Calculated properties

DFT (r2SCAN) run on PdSnS [Pca21] finished: rms displacement u_rms of S along [100] at T = 298 K = 0.077 Å, root mean square displacement (RMSD) of S along the crystallographic b axis at 298 K = 0.078 Å, square root of the c-axis mean-square displacement (MSD) of S at 298 K = 0.078 Å
r²SCAN+U run on SrCaCrF7 [Pnma] finished: rms displacement u_rms of Cr along [100] at T = 298 K = 0.087 Å, root mean square displacement (RMSD) of Cr along the crystallographic b axis at 298 K = 0.081 Å, square root of the c-axis mean-square displacement (MSD) of Cr at 298 K = 0.076 Å, rms displacement u_rms of F along [100] at T = 298 K = 0.137 Å, root mean square displacement (RMSD) of F along the crystallographic b axis at 298 K = 0.125 Å, square root of the c-axis mean-square displacement (MSD) of F at 298 K = 0.121 Å
DFT (r2SCAN) run on α-NaSbS2 finished: rms displacement u_rms of Na along [100] at T = 298 K = 0.156 Å, root mean square displacement (RMSD) of Na along the crystallographic b axis at 298 K = 0.170 Å, square root of the c-axis mean-square displacement (MSD) of Na at 298 K = 0.153 Å, rms displacement u_rms of Sb along [100] at T = 298 K = 0.123 Å, square root of the c-axis mean-square displacement (MSD) of Sb at 298 K = 0.121 Å
DFT (r2SCAN) run on ScLaS3 [Pnma, no. 62] finished: rms displacement u_rms of La along [100] at T = 298 K = 0.085 Å, root mean square displacement (RMSD) of La along the crystallographic b axis at 298 K = 0.101 Å, square root of the c-axis mean-square displacement (MSD) of La at 298 K = 0.106 Å, rms displacement u_rms of Sc along [100] at T = 298 K = 0.085 Å, root mean square displacement (RMSD) of Sc along the crystallographic b axis at 298 K = 0.083 Å, square root of the c-axis mean-square displacement (MSD) of Sc at 298 K = 0.090 Å
DFT (r2SCAN) run on Cu3In2P4O16 [P21/c, no. 14] finished: rms displacement u_rms of P along [100] at T = 298 K = 0.070 Å, root mean square displacement (RMSD) of P along the crystallographic b axis at 298 K = 0.066 Å, square root of the c-axis mean-square displacement (MSD) of P at 298 K = 0.070 Å, rms displacement u_rms of O along [100] at T = 298 K = 0.089 Å, root mean square displacement (RMSD) of O along the crystallographic b axis at 298 K = 0.090 Å, square root of the c-axis mean-square displacement (MSD) of O at 298 K = 0.089 Å
DFT (r2SCAN) run on melilite-type MgEu2Si2O7 finished: square root of the c-axis mean-square displacement (MSD) of Eu at 298 K = 0.084 Å, square root of the mean-square displacement (MSD) of Eu along an axis normal to c at 298 K = 0.088 Å, square root of the c-axis mean-square displacement (MSD) of Mg at 298 K = 0.085 Å, square root of the mean-square displacement (MSD) of Mg along an axis normal to c at 298 K = 0.075 Å, square root of the c-axis mean-square displacement (MSD) of Si at 298 K = 0.067 Å, square root of the mean-square displacement (MSD) of Si along an axis normal to c at 298 K = 0.072 Å
DFT (r2SCAN) run on Zn4Y8Ba5O21 [I4/m, no. 87] finished: square root of the c-axis mean-square displacement (MSD) of Ba at 298 K = 0.082 Å, square root of the mean-square displacement (MSD) of Ba along an axis normal to c at 298 K = 0.085 Å, square root of the c-axis mean-square displacement (MSD) of Y at 298 K = 0.064 Å, square root of the mean-square displacement (MSD) of Y along an axis normal to c at 298 K = 0.064 Å, square root of the c-axis mean-square displacement (MSD) of Zn at 298 K = 0.075 Å, square root of the mean-square displacement (MSD) of Zn along an axis normal to c at 298 K = 0.073 Å
DFT (r2SCAN) run on Li8N2Se [I41md, no. 109] finished: square root of the c-axis mean-square displacement (MSD) of Li at 298 K = 0.128 Å, square root of the mean-square displacement (MSD) of Li along an axis normal to c at 298 K = 0.132 Å, square root of the c-axis mean-square displacement (MSD) of N at 298 K = 0.090 Å, square root of the mean-square displacement (MSD) of N along an axis normal to c at 298 K = 0.084 Å, square root of the c-axis mean-square displacement (MSD) of Se at 298 K = 0.102 Å, square root of the mean-square displacement (MSD) of Se along an axis normal to c at 298 K = 0.115 Å
DFT (r2SCAN) run on Ti2FePdSb2 [I-42d] finished: square root of the c-axis mean-square displacement (MSD) of Sb at 298 K = 0.067 Å, square root of the mean-square displacement (MSD) of Sb along an axis normal to c at 298 K = 0.067 Å
r²SCAN+U run on AgMn3O8 [C2/m] finished: rms displacement u_rms of Ag along [100] at T = 298 K = 0.099 Å, root mean square displacement (RMSD) of Ag along the crystallographic b axis at 298 K = 0.113 Å, square root of the c-axis mean-square displacement (MSD) of Ag at 298 K = 0.078 Å, rms displacement u_rms of Mn along [100] at T = 298 K = 0.074 Å, root mean square displacement (RMSD) of Mn along the crystallographic b axis at 298 K = 0.068 Å, square root of the c-axis mean-square displacement (MSD) of Mn at 298 K = 0.082 Å
r²SCAN+rVV10 run on ZnAg2SiTe4 [I-42m, no. 121] finished: square root of the c-axis mean-square displacement (MSD) of Ag at 298 K = 0.166 Å, square root of the mean-square displacement (MSD) of Ag along an axis normal to c at 298 K = 0.184 Å, square root of the c-axis mean-square displacement (MSD) of Zn at 298 K = 0.148 Å, square root of the mean-square displacement (MSD) of Zn along an axis normal to c at 298 K = 0.140 Å, square root of the c-axis mean-square displacement (MSD) of Si at 298 K = 0.112 Å, square root of the mean-square displacement (MSD) of Si along an axis normal to c at 298 K = 0.111 Å
r²SCAN+rVV10 run on YNa3Br6 [P21/c, no. 14] finished: rms displacement u_rms of Na along [100] at T = 298 K = 0.198 Å, root mean square displacement (RMSD) of Na along the crystallographic b axis at 298 K = 0.166 Å, square root of the c-axis mean-square displacement (MSD) of Na at 298 K = 0.233 Å, rms displacement u_rms of Y along [100] at T = 298 K = 0.136 Å, root mean square displacement (RMSD) of Y along the crystallographic b axis at 298 K = 0.125 Å, square root of the c-axis mean-square displacement (MSD) of Y at 298 K = 0.136 Å